r2SCAN+rVV10 predicts that Mo0.5W0.5Te2 on HfS2 (remark: unreliable, as it has next to no gap) has an adhesion energy of 15.76 meV Å⁻², a separation between the two sheets of 3.60 angstrom and an interfacial dipole of -0.161 eV.

r2SCAN+rVV10 gives 1L-MoTeSe/1L-Mo₀.₅W₀.₅Se₂ an adhesion energy of 17.4 meV Å⁻², a separation between the two sheets of 3.52 angstrom and an interfacial dipole of 0.0351 eV.

r2SCAN+rVV10 predicts that In2Se3-tet on HfS2 has an adhesion energy of 12.96 meV Å⁻², a separation between the two sheets of 3.375 angstrom and an interfacial dipole of -0.102 eV.

r2SCAN+rVV10 predicts that 1L-PdS₂/1L-PtTeS has an adhesion energy of 16.85 meV Å⁻², a separation between the two sheets of 3.075 angstrom and an interfacial dipole of -0.312 eV.

r2SCAN+rVV10 gives SnSe2 on SnS2 an adhesion energy of 12.2 meV Å⁻², a separation between the two sheets of 3.47 angstrom and an interfacial dipole of -0.000397 eV.

r2SCAN+rVV10 gives MoSi2N4 on BiTeI an adhesion energy of 14.17 meV Å⁻², a separation between the two sheets of 3.508 angstrom and an interfacial dipole of -0.079 eV.

r2SCAN+rVV10 gives 1L-MoSeS/1L-WS₂ an adhesion energy of 17.7 meV Å⁻², a separation between the two sheets of 3.41 angstrom and an interfacial dipole of 0.0282 eV.

r2SCAN+rVV10 gives Mg(OH)2 on WTeS an adhesion energy of 15.1 meV Å⁻², a separation between the two sheets of 2.36 angstrom and an interfacial dipole of -0.209 eV.